formula & symmetry & functional & mean electronic dielectric constant ε_∞ & static refractive index n(0) averaged over directions \\
\hline
Fr2AgAuS2 & C2/m, #12 & r2SCAN+D3(BJ) & 4.221 & 2.054 \\